Calculated properties

formula; space group; system; functional; result
monoclinic V3NbTa; Cm; at 9 GPa; r2SCAN; "longest Nb–X distance (X = first-shell neighbor) 3.198 angstrom; relative volume change -4.362 %"
monoclinic CsNH2SO3; P21/c; (001) facet, half a plane of H termination above HO, from the bulk band edges; r2SCAN; surface EA 0.23 eV
Sr6BiAl(BO3)6; R-3; -; r2SCAN; "shear modulus 45.8 GPa; E 117 GPa; Poisson's ratio σ 0.28; mass per unit volume 4.68 g/cm^3; bulk modulus B 87.4 GPa; A^U 0.18"
cubic RhSbSe; P213; at 600 K; r2SCAN; "median mean free path of heat-carrying phonons 41 nm; median speed of heat-carrying phonons 2.6 km/s; median lifetime of heat-carrying phonons 15 ps"
monoclinic IrPtLi4O6; C2; -; r²SCAN shifted to the HSE06 gap; "calculated excess of the optical onset over the energy gap 0.00 eV; absorption threshold for vertical transitions at α = 10 μm⁻¹ 1.88 eV; photovoltaic efficiency limit of a 0.5 μm film from direct optical transitions 21.3 %"
monoclinic Cs2I4O11; P21/c; oxygen vacancy, site 4e at 0.4 0.03 0.61; DD-RSH-CAM; "charge-state transition level (2+/0) referenced to the VBM 2.79 eV; charge-state transition level (2+/0) under the CBM 3.08 eV"
orthorhombic Ir5La2P3; Ibam; -; r2SCAN; "wavelength of the dip in R(λ) 440 nm; reflectance at the local minimum of the reflection spectrum 39 %"
hexagonal NbN(10-10)/cubic Cu3NbSe4(100) interface; -; -; r²SCAN+rVV10; shortest distance across the interface 1.87 angstrom
orthorhombic AlCa2Ge2; Ibam; -; r2SCAN; ΔEf -0.54 eV per atom
La2Zn2Sn; P4/mbm; -; r2SCAN; "modulus of the zinc nuclear quadrupole coupling e²Qq/h 12.4 MHz; maximum zinc nuclear quadrupole resonance (NQR) frequency 3.41 MHz; main component Vzz of the EFG tensor at Sn -10.5 ×10²¹ V/m²; EFG asymmetry parameter η at the Sn site 0.00"
Zn5TeSe4; I-4m2; -; r2SCAN; "effective mass of holes in the a–b plane 0.45 m_0; hole mass parallel to the c-axis 1.9 m_0"
tetragonal Ag3PdMg4; P4/mmm; -; r2SCAN; "average Bader volume of Mg 6.1 Å³; average Bader volume of Pd 28.1 Å³; average Bader volume of Ag 29.1 Å³"
tetragonal GaHfCo2; P4/mmm; -; r2SCAN; density of states at the Fermi level 0.28 per eV per atom
tetragonal BiCa2Cs2Sb; P4mm; -; r²SCAN+rVV10; "hull distance 1 meV/atom; cohesive energy per atom 2.87 eV per atom; mass per unit volume 4.31 g/cm^3; energy of formation including the spin-orbit interaction -0.968 eV per atom"
Ru2Yb2O7 pyrochlore; -; -; r2SCAN; "logarithmic volume derivative of the magnetic moment 0.16; bulk modulus B 198 GPa"
monoclinic AgRhBa4; C2/c; -; r2SCAN; "shortest Ba–Rh bond length 2.87 angstrom; shortest Ba–Ag bond length 3.49 angstrom"